DFT results

r2SCAN run on caesium nitrate (CsNO3) in No. 144 finished: constant-volume heat capacity at 50 K = 44.0 J/(mol K), constant-volume heat capacity at 100 K = 64.0 J/(mol K), constant-volume heat capacity at 200 K = 75.5 J/(mol K), constant-volume heat capacity at 298 K = 84.5 J/(mol K), constant-volume heat capacity at 600 K = 105.5 J/(mol K), constant-volume heat capacity at 1000 K = 116.0 J/(mol K)
r²SCAN+U+rVV10 run on PdMnO4 in No. 12 finished: constant-volume heat capacity at 50 K = 9.6 J/(mol K), constant-volume heat capacity at 100 K = 28.2 J/(mol K), constant-volume heat capacity at 200 K = 73.2 J/(mol K), constant-volume heat capacity at 298 K = 103.8 J/(mol K), constant-volume heat capacity at 600 K = 135.6 J/(mol K), constant-volume heat capacity at 1000 K = 144.6 J/(mol K)
r2SCAN run on PbAlO4B in No. 62 finished: constant-volume heat capacity at 50 K = 19.6 J/(mol K), constant-volume heat capacity at 100 K = 43.4 J/(mol K), constant-volume heat capacity at 200 K = 85.4 J/(mol K), constant-volume heat capacity at 298 K = 113.4 J/(mol K), constant-volume heat capacity at 600 K = 150.5 J/(mol K), constant-volume heat capacity at 1000 K = 164.5 J/(mol K)
r²SCAN+rVV10 run on thorium tritelluride (ThTe3) in No. 11 finished: constant-volume heat capacity at 50 K = 56.0 J/(mol K), constant-volume heat capacity at 100 K = 83.2 J/(mol K), constant-volume heat capacity at 200 K = 95.2 J/(mol K), constant-volume heat capacity at 298 K = 97.6 J/(mol K), constant-volume heat capacity at 600 K = 99.2 J/(mol K), constant-volume heat capacity at 1000 K = 99.6 J/(mol K)